wolframite-type NiMoO4 in P2/c, #13, oxygen vacancy (V_{O}) diffusion, ion charge: -2, path: the easiest that leads in all three directions by r2SCAN+U on a learned potential's paths => E_m (3D) 2.45 eV